{"compound": "LuZr2N3", "space_group": "I4/mmm", "method": "DFT (PBEsol)", "volume per atom [Å3/atom]": 12.1}